First-principles data

Within PET-OMAD-S (machine-learned potential), ordered PbSe0.25Te0.75 [#160] is found to have a conventional cell volume (hexagonal axes) of 998.0 Å³ and a number of atoms in the cell of 24.
Within r2SCAN, NbCu3 [#225] is found to have a unit cell volume of 210.3 Å³ and a number of formula units Z of 4.
Cd2Sn3O8 [#12] was studied in MACE-MPA-0 (machine-learned potential), where its unit cell volume (26 atoms) equals 369.0 Å³.
Within PBE, Li2BaZnSbAs [#12] is found to have a cell volume V (Z = 4) of 574.6 Å³.
AcP [P63/mmc] was studied in r2SCAN, where its conventional cell volume equals 127.5 Å³ and its number of atoms in the cell equals 4.
NH4NaI2 [#111] was studied in r2SCAN+rVV10, where its cell volume equals 142.6 Å³ and its number of atoms in the cell equals 8.
Within SevenNet-0 (machine-learned potential), IrNi [#141] is found to have a unit cell volume (Z = 4) of 101.5 Å³ and a volume per atom of 12.69 Å³.
Within r2SCAN, Nb5Pb [#65] is found to have a cell volume of 226.5 Å³ and a number of atoms in the cell of 12.
Within r2SCAN, rock-salt potassium iodide is found to have a unit-cell volume (Z = 4) of 356.8 Å³ and a volume per atom of 44.60 Å³.
Within r2SCAN, Y2Fe3Ga9 [#63] is found to have a volume of the conventional unit cell of 906.6 Å³ and a number of formula units Z of 4.
CdZnSSe [R3m] was studied in PBEsol, where its unit cell volume (hexagonal axes) equals 1126 Å³ and its number of formula units Z equals 12.
Within SevenNet-0 (machine-learned potential), LaPdAl2Ge [C2] is found to have a unit cell volume of 200.6 Å³, a number of atoms in the cell of 10 and a volume per atom of 20.06 Å³.
Within HISS, Ti3W2Al [P4/mmm] is found to have a cell volume V of 95.98 Å³ and a number of formula units Z of 1.
zinc-blende hafnium nitride was studied in LDA, where its unit cell volume (Z = 4) equals 111.4 Å³.
Within r2SCAN, LaZnAsN [R3m] is found to have a unit cell volume (hexagonal axes) of 249.1 Å³, a number of formula units Z of 3 and a volume per atom of 20.76 Å³.
Within r2SCAN+rVV10, LaBiTe [P4/nmm] is found to have a unit-cell volume of 195.2 Å³, a number of atoms in the cell of 6 and a volume per atom of 32.53 Å³.
Ti3Ga2 [#12] was studied in PBEsol, where its unit-cell volume equals 155.7 Å³ and its number of formula units Z equals 2.
Within r2SCAN, Zr2Au2N [R-3m] is found to have a volume of the conventional unit cell (hexagonal axes) of 253.5 Å³ and a number of atoms in the cell of 15.
Within HSE06, Sc2AsS [#166] is found to have a unit cell volume (hexagonal axes) of 227.4 Å³ and a number of formula units Z of 3.
Within r2SCAN, Na2BeSiSe4 [#82] is found to have a conventional cell volume (Z = 2) of 375.7 Å³ and a volume per atom of 23.48 Å³.
Within EAM (force field), WPt7 [I4/mmm] is found to have a volume of the unit cell of 246.7 Å³ and a number of formula units Z of 2.
Within PET-MAD-S 1.6 (machine-learned potential), NbTiRu2O8 [#10] is found to have a unit-cell volume of 129.8 Å³, a number of atoms in the cell of 12 and a volume per atom of 10.82 Å³.
Within PBEsol, HfZrTi2O8 [#1] is found to have a cell volume of 125.8 Å³, a number of formula units Z of 1 and a volume per atom of 10.49 Å³.
CsCl-type AuZn was studied in PBE, where its volume of the unit cell equals 32.38 Å³, its number of formula units Z equals 1 and its volume per atom equals 16.19 Å³.